Calculated properties

r2SCAN+U and HSE06 predicts that F6 In2 Mn1 (P-1) has a max. polar LO freq. of 547 cm^-1.